With DFT (r2SCAN), we obtain for zirconium palladium indium antimonide (Zr2Pd2InSb) in I-42d, no. 122 an Eg (r2SCAN, no SOC) of 0.56 eV.

Calculations on scandium hafnium niobium nitride (Sc4Hf3NbN8) in R-3m, no. 166 with DFT (r2SCAN) yield a L* of 84, an a* value of -3, a CIELAB b* of 69 and a chroma (C*ab) of 69.

Calculations on strontium iron rhodium oxide (Sr2FeRhO6) in R-3, no. 148 with r²SCAN+U yield a vibrational free energy at 50 K of 56 meV/atom, a vibrational free energy at 100 K of 54 meV/atom, a vibrational free energy at 200 K of 43 meV/atom, a vibrational free energy at 298 K of 24 meV/atom, a vibrational free energy at 600 K of -74 meV/atom and a vibrational free energy at 1000 K of -260 meV/atom.

With hybrid DFT (HSE06), we obtain for lutetium manganese selenide (Lu2MnSe4) in Fd-3m, no. 227 an ε∞ of 5.98, an index of refraction of 2.45, an optical birefringence of 0.000, a below-gap reflectance of 0.176 and an electronic polarizability αe of 27.2 Å³ per formula unit.

With DFT (r2SCAN), we obtain for hafnium titanium nitride (Hf2TiN4) in I-42d, no. 122 a magnetization M of 0.0 μB/atom.

Calculations on Mg2Ni7 intermetallic in C2/m, no. 12 with r²SCAN + spin-orbit coupling yield a magneto-crystalline anisotropy energy density K_MCA of 0.43 MJ/m³, a magneto-crystalline anisotropy energy E_MCA of 0.042 meV per magnetic atom, an anisotropy field of 3.4 T, a magnetic hardness parameter of 2.35, a BH_max limit of 19 kJ/m³ and a spin contribution to the magnetization of 0.31 T.

Calculations on a sheet of BaSeS in Cmcm, no. 63 (number of layers: 3) with HSE06+D3 yield a computed direct gap Eg,dir of 2.173 eV.

With DFT (r2SCAN), we obtain for HfNa2Si2O7 in P-1, no. 2 (at a temperature of 300 K) a cubic anharmonicity of the forces at classical thermal amplitudes as a percentage of the harmonic term of 14, a four-phonon percentage of the total scattering rate of heat-carrying phonons of 17 and an off-diagonal contribution to lattice thermal conductivity in percent of 22.

With PET-OMAD-S (machine-learned potential), we obtain for Pb2GeSn in R-3m, no. 166 a heat of formation of 0.2 eV per atom.

Calculations on RbAuSe2O8 in C2/m, no. 12 (at a temperature of 300 K) with DFT (r2SCAN) yield a frequency ω at which the normalized cumulative κL reaches 50% of 60 cm-1 and a frequency ω at which the normalized cumulative κL reaches 90% of 473 cm-1.

With r²SCAN and r²SCAN+rVV10, we obtain for SnSiSe4 in P-42c, no. 112 (remark: signs depend on the cell's orientation) a bare electronic contribution to r41 of -2.00 pm/V and a bare electronic contribution to r63 of -2.06 pm/V.

Calculations on RuO2(100)/AlSb(110) with r²SCAN+rVV10 (remark: this method failed a lab check: work of separation) yield an interfacial work of separation of 1.81 J/m^2.